Li3SbTe4Ti3 [R3m, #160]
functional: r2SCAN
cell volume V (hexagonal axes, Z = 3): 774.8 Å³

ClI3K4 [Pm-3m, #221]
functional: PBE
cell volume V: 344.4 Å³
number of formula units Z: 1
volume per atom: 43.05 Å³

ScPtCuAl [F-43m]
functional: r2SCAN
cell volume V (16 atoms): 245.9 Å³

CoGe2Ni [Pmc21, #26]
functional: optB88-vdW
cell volume V: 108.1 Å³
number of atoms in the cell: 8
volume per atom: 13.52 Å³

ordered K0.5Rb2.5AgBr2 [C2/m, #12]
functional: PBEsol
cell volume V: 981.4 Å³
number of atoms in the cell: 24

IrTaZn2 [I-4m2, #119]
functional: PET-OMat-S (machine-learned potential)
cell volume V (Z = 2): 121.3 Å³

Ga2MgS4 [I-4, #82]
functional: r2SCAN+rVV10
cell volume V: 305.6 Å³
number of atoms in the cell: 14

AlAuO2 [I-42d, #122]
functional: N12
cell volume V: 202.4 Å³
number of atoms in the cell: 16

Cr2NiRu [P4/mmm, #123]
functional: r2SCAN
cell volume V (Z = 1): 49.52 Å³
volume per atom: 12.38 Å³

Cu16Zn8Ge8OS31 [Cm]
functional: r2SCANh
cell volume V (128 atoms): 2345 Å³

Fe2Mn [C2/m, #12]
functional: MACE-MPA-0 (machine-learned potential)
cell volume V (Z = 2): 63.96 Å³

Ge5SiSn2 [R3m, #160]
functional: PET-MAD-S 1.6 (machine-learned potential)
cell volume V (hexagonal axes): 611.3 Å³
number of formula units Z: 3